r2SCAN run on MoFe14Al in Cmmm finished: DOS at EF = 0.56 per eV per atom